Simulation summary

- Al₃As₅B₂ (No. 44): PET-OMat-S+D3(BJ) (machine-learned potential) unit-cell volume (20 atoms) 376.3 Å³
- AlCsTe₂ (No. 140): r²SCAN+rVV10 cell volume V 586.9 Å³, number of formula units Z 4, volume per atom 36.68 Å³
- Ga₂O₆RhSc (No. 11): DFT (r2SCAN) unit cell volume (Z = 2) 227.6 Å³
- CrFeNi₂ (No. 2): DFT (r2SCAN) unit cell volume (80 atoms) 925.6 Å³
- F₄PbSr (No. 129): rev-vdW-DF2 cell volume V 197.6 Å³, number of formula units Z 2
- ordered Hf₀.₇₅Zr₀.₂₅S₂ (No. 164): DFT (LDA) conventional cell volume 247.4 Å³, number of atoms in the cell 12, volume per atom 20.62 Å³
- HfS₈TiZr₂ (No. 38): DFT (PBE) unit-cell volume 640.3 Å³, number of formula units Z 2
- CaGa (Cmcm): DFT (PBEsol) unit cell volume (8 atoms) 198.3 Å³
- P₂STe₂ (No. 12): DFT (LDA) volume of the conventional unit cell 220.3 Å³, number of formula units Z 2
- O₄Pb₃ (No. 14): rev-vdW-DF2 cell volume V 264.3 Å³, number of atoms in the cell 14
- L12 Rh₃V: vdW-DF-C09 cell volume V (4 atoms) 53.31 Å³
- BGaP₂ (No. 160): r²SCAN+D4 unit-cell volume (hexagonal axes) 187.7 Å³, number of formula units Z 3
- AgRuV₂ (No. 129): DFT (r2SCAN) volume of the unit cell (Z = 2) 117.7 Å³, volume per atom 14.71 Å³
- BiO₃Sc (No. 161): r²SCAN+rVV10 cell volume V (hexagonal axes, Z = 6) 406.5 Å³
- C₂GeSi₂Sn (No. 8): DFT (PBEsol) unit-cell volume 181.4 Å³, number of formula units Z 2, volume per atom 15.11 Å³
- demicheleite-(Cl) (BiClS) (No. 62): PBE+D3(BJ) cell volume V 302.1 Å³, number of formula units Z 4
- Pt27Cu5 (P4/mmm): DFT (r2SCAN) cell volume V 472.3 Å³, number of atoms in the cell 32
- Si₃Ti₂W (No. 38): PET-OMat-S (machine-learned potential) volume of the conventional unit cell (Z = 2) 173.4 Å³, volume per atom 14.45 Å³
- Bi₃GaSnZn (No. 44): hybrid DFT (HSE06) unit-cell volume 408.1 Å³, number of atoms in the cell 12
- CGeSn₆ (No. 6): DFT (LDA) conventional cell volume (Z = 1) 211.8 Å³
- AlAs₅In₄ (No. 160): hybrid DFT (HSE06) volume of the unit cell (hexagonal axes) 819.6 Å³, number of formula units Z 3
- AgAl₄CaGe₂ (No. 166): DFT (r2SCAN) cell volume V (hexagonal axes, Z = 3) 488.5 Å³
- Ti2Se5S (Pm): r²SCAN+D3(BJ) unit cell volume 168.0 Å³, number of formula units Z 1
- CoIr₂RhY₂ (No. 12): DFT (PBEsol) cell volume V (12 atoms) 199.6 Å³